Simulation summary

HgCd2Te3 in No. 36 by strained cells' levels (r2SCAN, without spin-orbit coupling) => electrons' deformation potential 5.6 eV